Calculated properties

| Compound | System | Functional | Lattice thermal conductivity along the most conductive direction at 300 K from the Boltzmann transport equation with PBEsol [W/m-K] | Average lattice thermal conductivity of the isotopically pure crystal at 300 K (BTE, PBEsol) [W/m-K] | Proportion of heat-carrying phonon scattering caused by 4-phonon interactions at 300 K (Peierls-Boltzmann equation, DFT-PBEsol) [%] | Thermal-conductivity-weighted median phonon mean free path Λ_50 at 300 K (Boltzmann transport, PBEsol) [nm] | Phonon thermal conductivity in the a direction at 300 K from the BTE with PBEsol force constants [W/m-K] | b-axis lattice thermal conductivity κ_lat at 300 K (PBEsol, phonon BTE) [W/m-K] | experimental value |
|---|---|---|---|---|---|---|---|---|---|
| chalcopyrite silver gallium telluride | temperature: 300 | PBEsol | 2.47 | 2.48 | 24.1 | 101.8 | 2.46 | 2.46 | thermal conductivity 1 W/(m K) (chalcopyrite, 300 K) |